DFT results

1. tetragonal Ti4CoSi (#97): r²SCAN density of states within about 0.2 eV of the Fermi level 1.273 states/eV per atom, Drude plasma energy (mean over directions) 2.621 eV, Drude plasma energy (in the basal plane) 1.719 eV, Drude plasma energy (along c) 3.834 eV, resistivity times mean free path, ρλ (mean over directions) 15.99 10⁻¹⁶ Ω m², resistivity times mean free path, ρλ (in the basal plane) 29.26 10⁻¹⁶ Ω m²
2. (10-11) hexagonal Y5Ge3 surface (#193), outermost layer half a plane of Y, subsurface Ge, Y, YGe, Y, Ge and 2 Y: r²SCAN work function 3.09 eV
3. hexagonal Zr2I3Br3 (#189): r²SCAN+rVV10 energy above hull 9 meV/atom, cohesive energy 3.94 eV/atom, density 4.71 g/cm³, formation energy with spin-orbit coupling -1.330 eV/atom
4. monoclinic NH4V(NH3)O(PO4) (#4): r²SCAN+U+rVV10 rms displacement along one axis at 0 K (V) 0.044 Å, rms displacement along one axis at 0 K (P) 0.043 Å, rms displacement along one axis at 0 K (O) 0.064 Å, rms displacement along one axis at 0 K (N) 0.069 Å, rms displacement along one axis at 0 K (H) 0.144 Å
5. monoclinic Nb2PdPt6 (#12): r²SCAN wavelength (dip in reflectance) 550 nm, reflectance (dip in reflectance) 58 %
6. YBi3Cr4O12 (Pm): r²SCAN+U electron mass (along b) 1.1 m_e, electron mass (at 5° from [10−1]) 1.3 m_e, electron mass (at 7° from [101]) 1.7 m_e
7. cubic Sr2NiWO6 (Fm-3m): r²SCAN+U energy above hull 7 meV/atom, density 6.92 g/cm³; vs experimental value: Sr2NiWO6 (tetragonal double perovskite, I4/m): density = 6.97 g/cm³ (powder, nanostructure, 292 K, X-ray density, nanocrystalline, 49 nm crystallites, XRD Rietveld refinement)
8. tetragonal Mg17Ni8Al8SiO17 (#123), double counting: following, bands: pbesol, kelvin: 600: PBEsol+DMFT at 600 K magnetic ions' share of the states at the poorer edge of the gap by DMFT, taken as 0 if there is no gap or a wide band sets it 0.00 %